Calculated properties

| Crystal | Symmetry | Method | Remark | Result |
|---|---|---|---|---|
| In₂AsSb | P3m1, no. 156 | DFT (r2SCAN) | - | cell volume V (4 atoms) 127.3 Å³ |
| Ni₃Cu₃Mo₂ | P6̄m2, no. 187 | PET-OMat-S (machine-learned potential) | - | cell volume V (Z = 1) 99.14 Å³ |
| ZrCS | C2/m, no. 12 | PET-OMat-S (machine-learned potential) | - | cell volume V 180.6 Å³; number of formula units Z 4 |
| AlVTe2O8 | P21/c | r²SCAN+U+rVV10 | - | cell volume V 608.2 Å³; number of formula units Z 4 |
| MgTe | F-43m | PET-OMat-S+D3(BJ) (machine-learned potential) | - | cell volume V 264.7 Å³; number of formula units Z 4 |
| GaMgCaSr | F4̄3m, no. 216 | hybrid DFT (HSE06) | - | cell volume V (Z = 4) 477.9 Å³ |
| ScLiAs | Pnma, no. 62 | DFT (r2SCAN) | - | cell volume V 206.9 Å³; number of atoms in the cell 12 |
| Zr4NiGaN2 | P-6m2 | DFT (PBEsol) | - | cell volume V (Z = 1) 121.0 Å³ |
| Sr₂SbAs₅ | Cm, no. 8 | HISS | - | cell volume V 432.7 Å³; number of formula units Z 2 |
| AlMn | Pmma, no. 51 | PET-OMat-S (machine-learned potential) | - | cell volume V 159.5 Å³; number of atoms in the cell 12; volume per atom 13.29 Å³ |
| Mo₄TaNb | Cmmm, no. 65 | r²SCAN+SOC | - | cell volume V 196.0 Å³; number of atoms in the cell 12; volume per atom 16.34 Å³ |
| Zr₂Hf₂S₇Se | Cm, no. 8 | DFT (r2SCAN) | - | cell volume V 570.0 Å³; number of atoms in the cell 24 |
| Cu4Mg2SiGeSe7S | Pm | DFT (r2SCAN) | - | cell volume V (16 atoms) 348.6 Å³ |
| MoN | P6₃/mmc, no. 194 | SevenNet-0 (machine-learned potential) | - | cell volume V (8 atoms) 81.79 Å³ |
| ThTl₂Se₃ | P2₁/m, no. 11 | r²SCAN+rVV10 | - | cell volume V 382.8 Å³; number of atoms in the cell 12; volume per atom 31.90 Å³ |
| RhCuAl4 | C2/m | DFT (r2SCAN) | - | cell volume V (12 atoms) 168.1 Å³ |
| PbSr₄Se₅ | I4/m, no. 87 | DFT (r2SCAN) | - | cell volume V (Z = 2) 612.6 Å³; volume per atom 30.63 Å³ |
| Sn₂IrRhBa | I4̄m2, no. 119 | DFT (r2SCAN) | - | cell volume V 242.0 Å³; number of atoms in the cell 10 |
| ScBN₂ | P3m1, no. 156 | SevenNet-l3i5 (machine-learned potential) | - | cell volume V (4 atoms) 40.41 Å³ |
| CoAc₃O₆ | Cmc2₁, no. 36 | r²SCAN+U | - | cell volume V (40 atoms) 696.8 Å³ |
| Al₄PAs₃ | Pmm2, no. 25 | GFN1-xTB (tight binding) | - | cell volume V (8 atoms) 172.4 Å³ |
| GaBSb₂ | P4̄m2, no. 115 | PET-OMAD-S (machine-learned potential) | - | cell volume V (4 atoms) 90.88 Å³ |
| SrCu₂Se₂ | P3̄m1, no. 164 | WC | - | cell volume V (5 atoms) 101.5 Å³ |
| Cs | Im3̄m, no. 229 | BEEF-vdW | - | cell volume V 245.4 Å³; number of atoms in the cell 2 |
| Ti₂ScN₂ | Immm, no. 71 | MACE-MPA-0 (machine-learned potential) | - | cell volume V (10 atoms) 124.3 Å³; volume per atom 12.43 Å³ |
| beta-Si3N4 | P63/m | DFT (PBEsol) | - | cell volume V (Z = 2) 146.3 Å³; volume per atom 10.45 Å³ |
| CsK2F3 | P-3m1 | DFT-LDA | - | cell volume V (6 atoms) 118.0 Å³ |
| NiCuCoAl | Pmmm, no. 47 | MS-PBEl | - | cell volume V (Z = 1) 45.44 Å³ |
| Sn₂CuAuNi₄ | R3̄m, no. 166 | DFT (PBE) | - | cell volume V (hexagonal axes) 341.1 Å³; number of formula units Z 3 |
| B2 AlFe | - | hybrid DFT (HSE06) | doubtful: the run may have ended in a false, metastable or unconverged electronic or spin state | cell volume V 22.82 Å³; number of atoms in the cell 2; volume per atom 11.41 Å³ |
| ZrCl₄ | Fdd2, no. 43 | r²SCAN+rVV10 | - | cell volume V (40 atoms) 1026 Å³ |
| TaNbNi2Al4 | Cm | DFT (PBEsol) | - | cell volume V 230.6 Å³; number of atoms in the cell 16; volume per atom 14.41 Å³ |